W$_{2}$AlGe$_{3}$ (P4mm, tetragonal)
functional: DFT-r2SCAN
states at Fermi level with spin-orbit coupling: 0.34 per eV per atom

Sc$_{4}$Nb$_{2}$Sn$_{3}$N$_{3}$ (C2/c, monoclinic)
functional: DFT-r2SCAN
states at Fermi level with spin-orbit coupling: 0.37 per eV per atom

Ta$_{2}$NiPd$_{9}$ (P4/mmm, tetragonal)
functional: DFT-r2SCAN
states at Fermi level with spin-orbit coupling: 0.31 per eV per atom

PtAu$_{5}$ (Cmmm, orthorhombic)
functional: DFT-r2SCAN
states at Fermi level with spin-orbit coupling: 0.31 per eV per atom

Fe5Pt4Au (P4/mmm)
functional: DFT-r2SCAN
states at Fermi level with spin-orbit coupling: 0.59 per eV per atom

Ni$_{4}$SbAs (Imma, orthorhombic)
functional: DFT-r2SCAN
states at Fermi level with spin-orbit coupling: 0.62 per eV per atom

Ag3TcI2Cl6 (C2/m)
functional: r²SCAN+rVV10
states at Fermi level with spin-orbit coupling: 0.38 per eV per atom

Ca$_{4}$RhSb (C2/c, monoclinic)
functional: DFT-r2SCAN
states at Fermi level with spin-orbit coupling: 0.36 per eV per atom

Sc$_{4}$NiRh$_{2}$Pt (R$\bar{3}$m, rhombohedral)
functional: DFT-r2SCAN
states at Fermi level with spin-orbit coupling: 0.47 per eV per atom
cohesive energy with spin-orbit coupling: 5.49 eV/atom

CaPtPb (Pnma, orthorhombic)
functional: DFT-r2SCAN
states at Fermi level with spin-orbit coupling: 0.47 per eV per atom

Ir$_{6}$ZnGa$_{5}$ (Immm, orthorhombic)
functional: DFT-r2SCAN
states at Fermi level with spin-orbit coupling: 0.12 per eV per atom

Lu$_{6}$FeSb$_{2}$ (P$\bar{6}$2m, hexagonal)
functional: DFT-r2SCAN
states at Fermi level with spin-orbit coupling: 0.56 per eV per atom

TiTa$_{2}$Nb (Fm$\bar{3}$m, cubic)
functional: DFT-r2SCAN
states at Fermi level with spin-orbit coupling: 1.40 per eV per atom
cohesive energy with spin-orbit coupling: 6.46 eV/atom

Ni$_{6}$GaSb (P4/mmm, tetragonal)
functional: DFT-r2SCAN
states at Fermi level with spin-orbit coupling: 0.61 per eV per atom

Ni5AuSe8 (F-43m)
functional: DFT-r2SCAN
states at Fermi level with spin-orbit coupling: 0.55 per eV per atom

Sr$_{2}$Pt$_{4}$Sn$_{3}$Ge (P$\bar{4}$m2, tetragonal)
functional: DFT-r2SCAN
states at Fermi level with spin-orbit coupling: 0.44 per eV per atom

SrSn$_{2}$Bi$_{2}$ (P2$_{1}$/m, monoclinic)
functional: r²SCAN+rVV10
states at Fermi level with spin-orbit coupling: 0.39 per eV per atom

Sn$_{3}$Sb (P4/mmm, tetragonal)
functional: r²SCAN+rVV10
states at Fermi level with spin-orbit coupling: 0.58 per eV per atom

Sb$_{17}$S$_{27}$ (P1, triclinic)
functional: r²SCAN+rVV10
states at Fermi level with spin-orbit coupling: 0.22 per eV per atom

BaMgPdSn2 (I-4m2)
functional: DFT-r2SCAN
states at Fermi level with spin-orbit coupling: 0.39 per eV per atom

Mg$_{3}$InSn (P2$_{1}$/m, monoclinic)
functional: DFT-r2SCAN
states at Fermi level with spin-orbit coupling: 0.37 per eV per atom

Sr$_{3}$Au$_{2}$Ga$_{3}$ (Cmcm, orthorhombic)
functional: DFT-r2SCAN
states at Fermi level with spin-orbit coupling: 0.72 per eV per atom

Ca$_{3}$Pd$_{2}$Au (Cmmm, orthorhombic)
functional: DFT-r2SCAN
states at Fermi level with spin-orbit coupling: 0.29 per eV per atom

LaIr$_{2}$Ge$_{2}$ (P4/nmm, tetragonal)
functional: DFT-r2SCAN
states at Fermi level with spin-orbit coupling: 0.49 per eV per atom

NiPtCrO$_{6}$ (P$\bar{3}$1c, trigonal)
functional: r²SCAN+U
states at Fermi level with spin-orbit coupling: 0.36 per eV per atom

HfRu$_{5}$Al$_{4}$ (P4/mmm, tetragonal)
functional: DFT-r2SCAN
states at Fermi level with spin-orbit coupling: 0.68 per eV per atom
cohesive energy with spin-orbit coupling: 5.81 eV/atom

HfTaB$_{4}$ (Immm, orthorhombic)
functional: DFT-r2SCAN
states at Fermi level with spin-orbit coupling: 0.22 per eV per atom
cohesive energy with spin-orbit coupling: 7.26 eV/atom

BaAu$_{2}$As$_{2}$ (C2/m, monoclinic)
functional: DFT-r2SCAN
states at Fermi level with spin-orbit coupling: 0.17 per eV per atom

TiV$_{3}$W$_{4}$ (Pmmm, orthorhombic)
functional: DFT-r2SCAN
states at Fermi level with spin-orbit coupling: 1.04 per eV per atom
cohesive energy with spin-orbit coupling: 6.13 eV/atom

YPt2Cu (P4/mmm)
functional: DFT-r2SCAN
states at Fermi level with spin-orbit coupling: 0.16 per eV per atom
cohesive energy with spin-orbit coupling: 5.38 eV/atom

Ti$_{6}$AlSn (P$\bar{6}$m2, hexagonal)
functional: DFT-r2SCAN
states at Fermi level with spin-orbit coupling: 0.66 per eV per atom

TaV5Mn6 (Cmmm)
functional: DFT-r2SCAN
states at Fermi level with spin-orbit coupling: 0.58 per eV per atom
cohesive energy with spin-orbit coupling: 4.34 eV/atom